First-principles data

At the GFN1-xTB (tight binding) level, Ga4AlP2As3 in Cm shows a conventional cell volume (20 atoms) of 458.7 Å³ and a volume per atom of 22.94 Å³. According to r2SCAN meta-GGA, CsCl-type RuTa has a volume of the conventional unit cell of 31.58 Å³, a number of atoms in the cell of 2 and a volume per atom of 15.79 Å³. At the r2SCAN meta-GGA level, LaFe2Si in R-3m shows a cell volume (hexagonal axes, Z = 3) of 225.7 Å³ and a volume per atom of 18.81 Å³. According to r2SCAN+rVV10, magnesium orthogermanate (Mg2GeO4) in Pnma has a cell volume V (Z = 4) of 301.8 Å³ and a volume per atom of 10.78 Å³. According to DFT (PBEsol), Sr2PdAu3Ge4 in C222 has a unit-cell volume (Z = 2) of 411.2 Å³. According to r2SCAN+rVV10, Ag2BiGeO5 in Cc has a cell volume V (36 atoms) of 521.3 Å³. At the PET-OMAD-S (machine-learned potential) level, WMoN2 in Pnnm shows a unit cell volume of 78.98 Å³, a number of formula units Z of 2 and a volume per atom of 9.873 Å³. At the r2SCAN+U level, Tl4Cr8O25 in P1 shows a conventional cell volume (Z = 1) of 592.4 Å³ and a volume per atom of 16.01 Å³. According to PET-OMat-S (machine-learned potential), AlGa3P3As in R3m has a unit cell volume (hexagonal axes) of 517.1 Å³ and a number of formula units Z of 3. At the r2SCAN+U level, Co3O2(BO3) in Pbam shows a unit-cell volume of 331.6 Å³ and a number of atoms in the cell of 36. At the r2SCAN+rVV10 level, Rb3PrPm2Te6 in C2/m shows a cell volume V (24 atoms) of 929.3 Å³. At the DFT (PBEsol) level, D022 TaPt3 in I4/mmm shows a conventional cell volume (Z = 2) of 123.0 Å³ and a volume per atom of 15.37 Å³.